First-principles data

| Formula | Space group | Functional | Result |
|---|---|---|---|
| Cs2Rb2KF5 | P42/m | DFT-PBEsol | cell volume (20 atoms) 463.4 Å³; volume per atom 23.17 Å³ |
| CsVTe2 | C2/m | r2SCAN+rVV10 | cell volume V (16 atoms) 611.4 Å³ |
| ScGaN2 | C2 | DFT-PBE | unit cell volume (24 atoms) 257.7 Å³ |
| LaCu2Al | P63/mmc | DFT-HSE06 | unit-cell volume 161.3 Å³; number of formula units Z 2 |
| NiO(OH) (nickel oxyhydroxide) | C2/c | DFT-r2SCAN | volume of the unit cell 268.2 Å³; number of formula units Z 8 |
| Li3Ag | P63/mmc | DFT-PBEsol | volume of the conventional unit cell 130.7 Å³; number of atoms in the cell 8 |
| In4AlSb5 | R3m | DFT-PBEsol | unit-cell volume (hexagonal axes) 1006 Å³; number of formula units Z 3 |
| rock-salt magnesium selenide | Fm-3m | DFT (LDA) | unit cell volume (Z = 4) 157.2 Å³ |